compound  symmetry  functional  mean energy of the longitudinal polar phonons [meV]
MgCdZn2O4  I-42m  r²SCAN  67
hexagonal K4Au6S5 (potassium gold sulfide)  P-62c, #190  r2SCAN+rVV10 and r2SCAN  18
Cu6TaVS8  P-4m2  r²SCAN  44
LiBO2  I-42d  r²SCAN  118
tetragonal ZnGaAlTe4 (zinc gallium aluminum telluride)  I-4, #82  r2SCAN+rVV10 and r2SCAN  27
triclinic LaVN3 (lanthanum vanadium nitride)  P1, #1  r²SCAN  56
NaNbS2  P63/mmc  r²SCAN  28
Ag2CdSiSe2S2  Fmm2  r²SCAN  26
triclinic La3Mo4O16F  P-1, #2  r²SCAN  46